CuGaAlO4 (space group P4122), at 600 K by r2SCAN → frequency below which heat is carried (50%) 72 cm-1, frequency below which heat is carried (90%) 135 cm-1
cubic Bi$_5$La$_3$O$_{12}$ (space group I$\bar{4}$3m, cubic), 600 K by r2SCAN → frequency below which heat is carried (50%) 26 cm-1, frequency below which heat is carried (90%) 77 cm-1
orthorhombic Zn$_2$BaSi$_2$O$_7$ (space group Cmcm, orthorhombic), 300 K by r2SCAN → frequency below which heat is carried (50%) 49 cm-1, frequency below which heat is carried (90%) 141 cm-1
hexagonal SnTi$_2$ (space group P6$_3$/mmc, hexagonal), 600 K by r2SCAN → frequency below which heat is carried (50%) 85 cm-1, frequency below which heat is carried (90%) 218 cm-1
tetragonal Sc$_{11}$Ge$_{10}$ (space group I4/mmm, tetragonal), 600 K by r2SCAN → frequency below which heat is carried (50%) 52 cm-1, frequency below which heat is carried (90%) 135 cm-1
monoclinic NbMg$_2$N$_3$ (space group C2/c, monoclinic), 600 K by r2SCAN → frequency below which heat is carried (50%) 83 cm-1, frequency below which heat is carried (90%) 252 cm-1
marcasite-type osmium diphosphide, 300 K by r2SCAN → frequency below which heat is carried (50%) 86 cm-1, frequency below which heat is carried (90%) 180 cm-1
monoclinic TiBa$_2$Se$_4$ (space group P2$_1$/m, monoclinic), 300 K by r²SCAN+rVV10 → frequency below which heat is carried (50%) 29 cm-1, frequency below which heat is carried (90%) 102 cm-1
monoclinic Zn$_2$Ca$_2$P$_3$ (space group C2/m, monoclinic), 600 K by r2SCAN → frequency below which heat is carried (50%) 55 cm-1, frequency below which heat is carried (90%) 161 cm-1
triclinic CaMgP$_2$O$_7$ (calcium magnesium diphosphate) (space group P$\bar{1}$, triclinic), 300 K by r2SCAN → frequency below which heat is carried (50%) 82 cm-1, frequency below which heat is carried (90%) 298 cm-1
triclinic Zr$_3$Gd$_4$O$_{12}$ (space group P$\bar{1}$, triclinic), 600 K by r2SCAN → frequency below which heat is carried (50%) 48 cm-1, frequency below which heat is carried (90%) 161 cm-1
ScInO3 (space group R-3), at 300 K by r2SCAN → frequency below which heat is carried (50%) 67 cm-1, frequency below which heat is carried (90%) 181 cm-1